Simulation summary

According to r2SCAN, Ca2Mg2As2O (I4/mmm) has an electrons' distance to the next band at their edge of 1.19 eV, a holes' least distance to the next band, among the states near their edge of 0.00 eV, a hole mass in the lightest direction of 0.40 mₑ, a hole mass in the heaviest direction of 4.65 mₑ, a distance from the holes' edge to the other spin's of 0.00 eV and a holes' distance to the next band at their edge of 0.00 eV. According to r2SCAN, AgCuAl$_2$O$_4$ (P$\bar{6}$m2) has an electrons' distance to the next band at their edge of 2.15 eV, a holes' least distance to the next band, among the states near their edge of 0.96 eV, a hole mass in the lightest direction of 2.34 mₑ, a distance from the holes' edge to the other spin's of 0.00 eV and a holes' distance to the next band at their edge of 1.00 eV.